| crystal | symmetry | system | method | result | measured |
|---|---|---|---|---|---|
| tetradymite-type Sb2Te2Se | R-3m | - | rev-vdW-DF2 | volumetric mass density 6.21 g cm⁻³; energy relative to competing phases -16 meV/atom; total DOS at the Fermi energy 0.00 per eV per atom | - |
| rhombohedral GaMo4Se8 | - | - | GGA-PBE | volumetric mass density 6.62 g cm⁻³; energy relative to competing phases 57 meV/atom; E_coh 4.35 eV/atom | - |
| ScTiGe | #139 | no spin | r²SCAN | volumetric mass density 4.94 g cm⁻³; E_coh 4.94 eV/atom; total DOS at the Fermi energy 1.18 per eV per atom | - |
| Mn8Al7Si9 | #99 | - | r²SCAN | volumetric mass density 5.15 g cm⁻³; energy relative to competing phases 21 meV/atom; E_coh 4.16 eV/atom; total DOS at the Fermi energy 0.26 per eV per atom | - |
| ThPtSi | #186 | - | r²SCAN | volumetric mass density 11.82 g cm⁻³; E_coh 6.68 eV/atom; total DOS at the Fermi energy 0.452 per eV per atom | - |
| YRh8 | #139 | - | GGA-PBE | volumetric mass density 11.03 g cm⁻³; energy relative to competing phases 130 meV/atom; E_coh 5.67 eV/atom; total DOS at the Fermi energy 1.80 per eV per atom | - |
| Ca2IrH5 | #129 | - | GGA-PBE | volumetric mass density 4.83 g cm⁻³; energy relative to competing phases -62 meV/atom; E_coh 3.43 eV/atom | Ca2IrH5 (fluorite-type metal lattice, Fm-3m): density = 4.8 g/cm³ |
| FeP2O7 | #5 | - | r2SCAN+U | volumetric mass density 3.31 g cm⁻³ | - |
| Li2YScO4 | #13 | - | r²SCAN | volumetric mass density 3.87 g cm⁻³; energy relative to competing phases 33 meV/atom; E_coh 6.01 eV/atom | - |
| V5C4 | #87 | - | r²SCAN | volumetric mass density 5.70 g cm⁻³; E_coh 6.60 eV/atom; total DOS at the Fermi energy 0.54 per eV per atom | - |
| AgV2O6 | #2 | - | r2SCAN+rVV10 | volumetric mass density 4.95 g cm⁻³; E_coh 5.37 eV/atom | - |
| Co2VSi | Fm-3m | no spin | r²SCAN | volumetric mass density 7.46 g cm⁻³; E_coh 4.96 eV/atom; total DOS at the Fermi energy 2.089 per eV per atom | - |
| Ir2Zn2In | #139 | - | r²SCAN | volumetric mass density 14.11 g cm⁻³; E_coh 4.15 eV/atom; total DOS at the Fermi energy 0.17 per eV per atom | - |
| NaMg2AlS4 | #121 | - | r²SCAN | volumetric mass density 2.08 g cm⁻³; E_coh 4.01 eV/atom | - |
| Li2V3Os3 | #155 | - | r²SCAN | volumetric mass density 11.99 g cm⁻³; E_coh 5.19 eV/atom; total DOS at the Fermi energy 0.525 per eV per atom | - |
| Rb2(N3)Br | I4/mmm | - | GGA-PBEsol | volumetric mass density 3.37 g cm⁻³ | - |
| ZrIrBe | #62 | - | r²SCAN | volumetric mass density 10.92 g cm⁻³; energy relative to competing phases 48 meV/atom; E_coh 6.33 eV/atom; total DOS at the Fermi energy 0.59 per eV per atom | - |
| BaCuGe2O6 | Ama2 | - | r²SCAN | volumetric mass density 4.57 g cm⁻³; energy relative to competing phases 63 meV/atom; E_coh 4.97 eV/atom | - |
| L21 Au2HfIn | - | - | r²SCAN | volumetric mass density 14.93 g cm⁻³; energy relative to competing phases 66 meV/atom; E_coh 4.34 eV/atom; total DOS at the Fermi energy 0.27 per eV per atom | - |
| V5O11 | #5 | - | r²SCAN | volumetric mass density 3.50 g cm⁻³; energy relative to competing phases 80 meV/atom; E_coh 5.91 eV/atom; total DOS at the Fermi energy 0.13 per eV per atom | - |
| rock-salt BaS | Fm-3m | - | r2SCAN+rVV10 | volumetric mass density 4.31 g cm⁻³; energy relative to competing phases -327 meV/atom; E_coh 5.10 eV/atom | density = 4.25 g/cm³ (cubic, 298 K), cohesive energy = 226 kcal/mol, or 4.9 eV per atom (298 K) |
| LuRhCd4 | #216 | - | r²SCAN | volumetric mass density 10.17 g cm⁻³; E_coh 2.50 eV/atom; total DOS at the Fermi energy 0.039 per eV per atom | - |
| Li3Y2As2P | #164 | - | r2SCAN+rVV10 | volumetric mass density 4.16 g cm⁻³; energy relative to competing phases 134 meV/atom; E_coh 4.11 eV/atom | - |
| Li4TiO4 | #88 | - | r²SCAN | volumetric mass density 2.80 g cm⁻³; E_coh 4.96 eV/atom | - |